We ran r2SCAN on the (310) surface of Zr5Pt2In4 (Pbam) and found that its surface energy is 1.47 J/m². When the monoclinic Cs3GaOS2 (1 1 0) surface (P21/c) is calculated with r2SCAN, the surface energy is 0.23 J/m². We ran r2SCAN on the tetragonal PbTiO3 (0 0 1) surface and found that its surface energy is 0.68 J/m². When the trigonal PbBi4Te7 (10-13) surface (P-3m1) is calculated with r2SCAN+rVV10, the surface energy is 0.46 J/m². When the orthorhombic Ti3O3N2 (0 1 0) surface (Cmcm) is calculated with r2SCAN, the surface energy is 0.98 J/m². When the orthorhombic ErCoC2 (1 0 0) surface (Amm2) (terminated by a half-occupied layer of Er over CoC2) is calculated with r2SCAN, the surface energy is 2.05 J/m². We ran PBEsol on the (110) surface of In2GeS (I-42d) (4.2 Å film) and found that its surface energy is 0.39 J/m². When the monoclinic V7W2Mo2 (1 3 2) surface (C2/m) is calculated with r2SCAN, the surface energy is 3.04 J/m². When the hexagonal Ti3V2Sn3 (0001) surface (P63/mcm) is calculated with r2SCAN, the surface energy is 1.35 J/m². When the rhombohedral Zr5Sn2C3 (01-15) surface (R-3m) is calculated with r2SCAN, the surface energy is 1.83 J/m². We ran r2SCAN+D4 on the orthorhombic BiSbSe3 (2 0 1) surface (Pnma) and found that its surface energy is 0.26 J/m². When the triclinic NF3 (0 1 -2) surface (P-1) is calculated with r2SCAN+rVV10, the surface energy is 0.09 J/m². When the tetragonal Al2SeS2 (1 1 0) surface (I41md) (terminated by Al over a half-occupied layer of S and Se) is calculated with r2SCAN+rVV10, the surface energy is 0.66 J/m². When the trigonal AsS3 (11-20) surface (P321) is calculated with r2SCAN+rVV10, the surface energy is 0.12 J/m². When the rhombohedral Na3AlNb2O6 (10-17) surface (R-3m) is calculated with r2SCAN (remark: may be polar), the surface energy is 1.47 J/m². When the monoclinic Li5Mg2Ag5 (2 0 1) surface (C2/m) is calculated with r2SCAN, the surface energy is 0.74 J/m².